{"formula": "ordered Cd0.5Zn0.5Te", "sg": "I-42d", "case": "fluorine substituting for tellurium, under the most favorable growth conditions for the defect", "xc": "r2SCAN+rVV10 with HSE06 band edges", "formation energy with the Fermi level at midgap [eV]": 1.64}
{"formula": "NaAgCuAuS2", "sg": "P21/c", "xc": "r²SCAN", "computed electronic band gap [eV]": 0.45}
{"formula": "Y2TiPt4Si3", "sg": "P-4m2", "xc": "r²SCAN", "magnitude of the Ti spin magnetic moment with spin-orbit coupling [Bohr magnetons]": 0.16}
{"formula": "Li5ReO6", "sg": "C2/m", "case": "Zn on Li's site, site 4g at 0 0.32 0", "xc": "r2SCAN with HSE06 band edges", "remark": "further charges may be stable", "(0/+) defect level above the top of the valence band [eV]": 2.66}
{"formula": "ordered In0.5Al0.5Se", "sg": "Cc", "case": "neutral vacancy on the aluminum sublattice, 32-atom supercell, elemental reference states", "xc": "r²SCAN", "E_f [eV]": 2.37}
{"formula": "Y2CoMnO6", "sg": "R-3", "xc": "PET-OMat-S (machine-learned potential)", "lowest ω_opt(Γ) (< 0 if imaginary) [cm⁻¹]": -68.56}
{"formula": "ordered GeSe0.75S0.25", "sg": "P-1", "case": "(001) slab, top layer 2 Ge, then SeS, from the bulk band edges", "xc": "HSE06", "surface ionization potential [eV]": 5.00}
{"formula": "Tl3Sc2VS6", "sg": "C2/m", "xc": "r²SCAN", "energy above hull (E_hull) [meV per atom]": 33, "cohesive energy per atom [eV/atom]": 4.41, "theoretical density [g/cm3]": 5.82, "E_form (SOC) [eV/atom]": -1.313}
{"formula": "LiScVF6", "sg": "P42nm", "xc": "r2SCAN+U shifted to the HSE06 gap", "refractive index for 589 nm light polarised normal to the c axis": 1.52, "refractive index for 589 nm light polarised parallel to the c-axis": 1.56}
{"formula": "fcc Co (110)/rutile RuO2 (100) interface", "xc": "r2SCAN+rVV10", "work per unit area to separate the interface into two free surfaces [J/m²]": 2.95, "minimum interfacial distance [Å]": 1.89}
{"formula": "rubidium hydrogen sulfate", "sg": "Pc", "case": "vacancy on the hydrogen sublattice, lattice site 2a (0.0 0.43 0.3), growth environment most favourable for its incorporation", "xc": "r2SCAN with HSE06 band edges", "remark": "further charges may be stable", "formation energy with the Fermi level at midgap [eV]": -0.25}
{"formula": "MgGe2Br6", "sg": "C2/m", "xc": "r2SCAN+rVV10 shifted to the HSE06 gap", "E_onset (direct absorption, α = 1/μm) [eV]": 3.49, "computed excess of the optical onset over the energy gap [eV]": 0.20, "E_onset (direct absorption, α = 10/μm) [eV]": 4.02, "α_direct at λ = 589 nm [per μm]": 0.00, "theoretical maximum power conversion efficiency of a 0.5 μm thick solar cell from direct absorption [%]": 1.2}
{"formula": "Li3CrH2O2", "sg": "Cmmm", "xc": "r²SCAN", "average electron effective mass [m₀]": 2.10}
{"formula": "BaSn(AsO4)2", "sg": "P-3", "xc": "r²SCAN", "average electron effective mass [m₀]": 0.48}
{"formula": "SbBr3", "sg": "Pnma", "xc": "r2SCAN+rVV10", "average Bader charge of Sb [e]": 1.40, "average Bader charge of Br [e]": -0.47}
{"formula": "YUPt6", "sg": "P4/mmm", "xc": "r²SCAN", "magnitude of the U spin magnetic moment with spin-orbit coupling [Bohr magnetons]": 1.38, "net spin magnetisation including spin-orbit coupling [μB per formula unit]": 1.40}